Crystal & Space group & Case & Functional & Result \\
\hline
V₇ZrC₄S₄ & P3̄m1 & middle impurity pair & r2SCAN+D3(BJ)-ATM & electronic density of states near the Fermi level (within about 0.4 eV) 0.643 states/eV per atom; pairwise interaction energy ΔE_int (positive = repulsive) 0.331 eV \\
W₂NbTa₃C₃ & P3m1 & ordering with P3m1 symmetry, 25% of pairs unlike & r2SCAN & electronic density of states near the Fermi level (within about 0.4 eV) 0.332 states/eV per atom; energy relative to the P3m1 ordering with 0% unlike pairs -15.30 meV/atom \\
InRh₄NbMg₂ & P4/mmm & germanium dopant on an indium site, on 1 of 4 sublattice sites & HSE06 & electronic density of states near the Fermi level (within about 0.4 eV) 0.252 states/eV per atom \\
Al₁₂Pt₃Co & P4/mmm & ε_biax = -1.5% in the (001) plane & PBEsol & electronic density of states near the Fermi level (within about 0.4 eV) 0.404 states/eV per atom; mean in-plane normal stress in the tension-positive convention -4.444 GPa \\
InPt₂U & I4/mmm & - & LDA (VWN) & electronic density of states near the Fermi level (within about 0.4 eV) 1.762 states/eV per atom; maximum spin magnetic moment on a single atom 1.305 Bohr magnetons \\
Sn₃In₃Au₄Sb₂ & Cm & neutral antimony vacancy defect (site 2 of 2), simulation box of 36 atoms & r2SCAN & electronic density of states near the Fermi level (within about 0.4 eV) 0.382 states/eV per atom \\
ZrHfC₂ & P4/mmm & - & PBEsol & electronic density of states near the Fermi level (within about 0.4 eV) 0.152 states/eV per atom; Voigt–Reuss–Hill shear modulus 181.2 GPa; Young's modulus (Voigt–Reuss–Hill average) 436.3 GPa; highest Gamma-point phonon wavenumber of the calculated cell 565.8 cm^-1; E_mix (ref. ZrC and HfC, both Fm3̄m) 4.549 meV/atom; Poisson's ratio (Hill) 0.204 \\
SnY₂N & P6₃/mmc & - & r2SCAN & electronic density of states near the Fermi level (within about 0.4 eV) 0.329 states/eV per atom \\
Nb₅TaP₆ & Amm2 & ε_biax = -3% in the (100) plane & r2SCAN & electronic density of states near the Fermi level (within about 0.4 eV) 0.220 states/eV per atom; strain energy 28.45 meV/atom; mean in-plane normal stress in the tension-positive convention -9.749 GPa \\
Sc₅Ge₃ & P6₃/mcm & aluminum dopant on a germanium site, on 1 of 12 sublattice sites & HSE06 & electronic density of states near the Fermi level (within about 0.4 eV) 0.416 states/eV per atom \\
La₄CSeS & Imma & - & r2SCAN & electronic density of states near the Fermi level (within about 0.4 eV) 0.649 states/eV per atom \\
V₃TaB₄ & Cm & - & TASK & electronic density of states near the Fermi level (within about 0.4 eV) 0.285 states/eV per atom \\